Computed values

ZrNi2Si2 in I4/mmm, No. 139, +2% biaxial strain in the (001) plane | vdW-DF | density of states within about 0.2 eV of the Fermi energy 0.536 states/eV per atom
La2CuZnSi2 in P-6m2, No. 187 | PBEsol | density of states within about 0.2 eV of the Fermi energy 0.881 states/eV per atom | polycrystalline shear modulus in the Voigt-Reuss-Hill approximation 46.52 GPa | E_Hill 117.9 GPa | C11 162.1 GPa | C12 50.21 GPa | C13 60.84 GPa
Mg6GaAl in P4/mmm, No. 123 | PBEsol (remark: doubtful: the k-mesh, or the interpolation on it, may be too coarse) | density of states within about 0.2 eV of the Fermi energy 0.395 states/eV per atom
Pt5Au3 in R-3m | r2SCAN (remark: doubtful) | density of states within about 0.2 eV of the Fermi energy 0.810 states/eV per atom
Sr2RhCoSi2 in P-4m2, No. 115, +3.6% biaxial strain in the (001) plane, other dimensions held | LDA | density of states within about 0.2 eV of the Fermi energy 0.777 states/eV per atom
TaIr in Pmma, No. 51, (100) slab, 20.6 Å film | r2SCAN+SOC | density of states within about 0.2 eV of the Fermi energy 0.681 states/eV per atom
LuScSi2 in Amm2, No. 38 | LDA | density of states within about 0.2 eV of the Fermi energy 0.517 states/eV per atom | Fermi-surface average of vF 4.416 10⁵ m/s
Y3ScC2Se2 in P3m1, No. 156 | PBEsol | density of states within about 0.2 eV of the Fermi energy 0.079 states/eV per atom | polycrystalline shear modulus in the Voigt-Reuss-Hill approximation 72.82 GPa | E_Hill 178.6 GPa | C11 196.1 GPa | C12 64.72 GPa | C13 59.22 GPa
HfPtPd2 in P4/mmm, No. 123 | HSE06 | density of states within about 0.2 eV of the Fermi energy 0.095 states/eV per atom | polycrystalline shear modulus in the Voigt-Reuss-Hill approximation 104.9 GPa | E_Hill 269.9 GPa | C11 329.5 GPa | C12 162.7 GPa | C13 148.6 GPa
Nb5CN4 in R-3m, No. 166, at 5 GPa | HSE06 | density of states within about 0.2 eV of the Fermi energy 0.371 states/eV per atom
MgNiZn in Imma, No. 74, on the lattice of MgIrZn | optB86b-vdW | density of states within about 0.2 eV of the Fermi energy 0.451 states/eV per atom
YSi2 in P6/mmm, No. 191, +2.4% uniaxial strain along [1-100] | PBEsol | density of states within about 0.2 eV of the Fermi energy 0.535 states/eV per atom | Fermi-surface average of vF 6.992 10⁵ m/s | uniaxial stress (+ tensile, − compressive) -1.588 GPa